First-principles data

[HSE06+D3] BrCl2Tl (#8): volume of the conventional unit cell = 497.0 Å³, number of atoms in the cell = 16, volume per atom = 31.06 Å³
[r2SCAN] Cs8Hf4AsF21 (P321): volume of the conventional unit cell (Z = 1) = 742.6 Å³, volume per atom = 21.84 Å³